DFT results

VGaIn<sub>2</sub>O<sub>6</sub> [R3, no. 146], evaluated at temperature T = 600 K
functional: r²SCAN+U
median free path (heat carriers): 16 nm
median speed (heat carriers): 3.2 km/s
median lifetime (heat carriers): 4.6 ps